Crystal, Symmetry, System, Method, Remark, Result
TiMnGa2, #123, -, DFT-r2SCAN, -, density 6.79 g/cm^3; energy relative to competing phases 37 meV atom⁻¹; E_coh 3.76 eV/atom; density of states at the Fermi level 0.61 per eV per atom
monoclinic ZrTe3 (001)/rhombohedral B (11-20) interface, -, -, r²SCAN+rVV10, -, shortest film–substrate distance 2.25 Å; interface dipole potential step ΔV 0.83 eV
Sc5AsTe5, #12, -, r²SCAN+rVV10, -, bulk resistivity times mean free path along the axis where the product is largest 33.2 ×10⁻¹⁶ Ω m²
ZnVP2O7, #14, "(110)-oriented surface, O-terminated, with O and ZnVO5 beneath, from the bulk band edges", r²SCAN+U, -, surface ionization energy 4.62 eV
WMo2Se6, #156, -, r²SCAN+SOC, "The undoped crystal's own electrons and holes change the coefficient by 10 μV/K or more up to 10¹⁸ per cm³ at 900 K, and the second set's often at heavier doping and lower temperature too. Those values hang on the gap, and on giving electrons and holes the same relaxation time. r2SCAN usually makes a gap too narrow. HSE06 gives these bands a gap of 1.30 eV", "σ/τ (undoped, 600 K) 0.00044 ×10¹⁸ per Ω m s; σ/τ (undoped, 900 K) 0.021 ×10¹⁸ per Ω m s"
TiTa2Nb2B6, #65, -, DFT-r2SCAN, -, CIELAB lightness L* 76; CIE a* 2; CIELAB b* 5; C* (CIELAB color) 5
PuReB4, #55, -, DFT-r2SCAN, -, B 2p electron count per atom (filled states) 2.4; barycentre of the filled part of the B 2p band referenced to the Fermi energy -4.66 eV
WP5O15, #11, -, r²SCAN+U+rVV10, -, shear modulus of elasticity 20.3 GPa; tensile modulus 51.4 GPa; Poisson's ratio σ 0.27; density 3.32 g/cm^3; bulk modulus 34.3 GPa; universal anisotropy factor A_U 1.4
GeMoO5, #15, no spin, r²SCAN+rVV10, -, density 4.44 g/cm^3; E_coh 5.33 eV/atom
Cr2O(PO4), #15, -, r²SCAN+U, -, net magnetic moment μ 0.00 μB/atom
LiBa2RuO6, #225, -, r²SCAN+D3(BJ)-ATM, -, net magnetic moment μ 0.10 μB/atom
gray As, -, -, HSE06+SOC, -, intrinsic carrier concentration n_i at T = 300 K 2.6e+20 cm^-3; intrinsic carrier concentration n_i at T = 600 K 2.8e+20 cm^-3; intrinsic carrier concentration n_i at T = 900 K 3.2e+20 cm^-3
Cs2LaLuS4, #164, -, r²SCAN+rVV10, -, DOS effective mass m_d* of the conduction band 1.4 m0; CB effective density of states at 300 K 4.1e+19 cm^-3; energy separation to the next conduction band 0.40 eV; hole effective mass m_p* 3.3 m0; hole density-of-states effective mass 8.6 m0; 300 K effective density of valence-band states N_V 6.3e+20 cm^-3
RbNaTl2I4, #10, -, r²SCAN+rVV10, -, E_hull 37 meV atom⁻¹; E_coh 2.68 eV/atom; density 5.10 g/cm^3; ΔH_f (incl. SOC) -1.070 eV/atom
CaMg5Bi4, #164, -, r²SCAN+rVV10, -, DOS effective mass m_d* of the conduction band 1.2 m0; CB effective density of states at 300 K 3.1e+19 cm^-3; energy separation to the next conduction band 0.48 eV; hole effective mass m_p* 0.24 m0; hole density-of-states effective mass 0.44 m0; 300 K effective density of valence-band states N_V 7.3e+18 cm^-3
MgBe2ZnS4, P-42m, +1% biaxial strain in the (001) plane, SevenNet-0 (machine-learned potential), -, lowest q = 0 optical phonon frequency ν_opt (minus sign if imaginary) 109.6 cm-1